Compound	Space group	Method	Result
rhenium boride ReB	I4_1/amd, tetragonal	r2SCAN	unit-cell volume 161.1 Å³; number of atoms in the cell 16
cobalt aluminum germanide Co3Al2Ge	Cmmm, orthorhombic	PET-OMat-S (machine-learned potential)	unit-cell volume (Z = 2) 141.6 Å³
HfGeO4	I4_1/amd, tetragonal	mBEEF	unit-cell volume (Z = 4) 275.7 Å³
Y-Ir-Ag compound Y2Ir2Ag	Immm, orthorhombic	r2SCAN	unit-cell volume (10 atoms) 207.3 Å³
TiGe2O6	C2, monoclinic	PBE	unit-cell volume (Z = 2) 289.9 Å³; volume per atom 16.10 Å³
strontium manganese zinc antimonide SrMnZnSb2	Pnma, orthorhombic	PBE	unit-cell volume (20 atoms) 537.6 Å³
Zr4CN3	P4/mmm	PET-OMat-S (machine-learned potential)	unit-cell volume (Z = 1) 99.01 Å³
indium aluminum arsenide In2AlAs3	P3m1, trigonal	revPBE+D3(BJ)	unit-cell volume 156.4 Å³; number of formula units Z 1; volume per atom 26.07 Å³
cesium potassium iridium hydride Cs2KIrH6	Fm-3m, cubic	LDA	unit-cell volume 634.7 Å³; number of atoms in the cell 40
strontium magnesium copper antimonide SrMgCuSb2	P3m1, trigonal	LAK	unit-cell volume (5 atoms) 144.5 Å³
Sn2GeSi	Cm, monoclinic	PET-OMat-S (machine-learned potential)	unit-cell volume 692.8 Å³; number of atoms in the cell 24; volume per atom 28.87 Å³
molybdenum carbide Mo2C	P-3m1, trigonal	OFR2	unit-cell volume (3 atoms) 37.22 Å³
Ir-Rh-Pt compound IrRh2Pt	I-4m2, tetragonal	SevenNet-l3i5 (machine-learned potential)	unit-cell volume 117.5 Å³; number of atoms in the cell 8
In-Al-Bi compound InAl2Bi3	I-4m2, tetragonal	PBE	unit-cell volume 426.3 Å³; number of atoms in the cell 12; volume per atom 35.52 Å³
Rb3NCl6	Immm, orthorhombic	r2SCAN	unit-cell volume 1332 Å³; number of atoms in the cell 40
KCsGe2F6	Pm, monoclinic	r2SCAN	unit-cell volume 202.8 Å³; number of formula units Z 1